Computed values

- La$_3$YIn (Cmcm): r²SCAN stiffness matrix element C$_{44}$ 19.5 GPa, stiffness matrix element C$_{55}$ 29.3 GPa, stiffness matrix element C$_{66}$ 27.1 GPa
- MgHg$_2$Be$_2$ZnS$_6$ (Cm): SevenNet-0 (machine-learned potential) G$_{VRH}$ 25.13 GPa, isotropic Young's modulus in the Voigt–Reuss–Hill (VRH) scheme 66.36 GPa, highest phonon frequency at q = 0 for the cell used in the calculation 538.5 cm^-1, formation energy referenced to the Cm phases of MgHg$_2$Zn$_3$S$_6$ and MgHg$_2$Be$_3$S$_6$ 2.193 meV atom⁻¹, isotropic Poisson ratio (VRH) 0.320, polycrystalline P-wave velocity 4.484 km s⁻¹
- cinnabar-type HgSe, As on the Se site (As$_{Se}$): r2SCAN+rVV10 with HSE06 band edges (remark: further charges may be stable) ZPL energy for electron capture by the 0 charge state 1.00 eV, lattice relaxation energy for electron capture by the 0 charge state 0.27 eV, average vibrational quantum for electron capture by a centre of charge 0 12 meV, lower-bound Huang-Rhys factor for capture of an electron by the defect with charge 0 22.7, classical electron capture barrier ΔE$_b$ (initial charge 0) 0.49 eV, vertical emission energy for radiative electron capture by the 0 state 0.73 eV
- Ti$_3$Ir (P4/mmm): HSE06 frequency of the lowest Γ-point optical mode (negative values denote imaginary frequencies) 154.2 cm^-1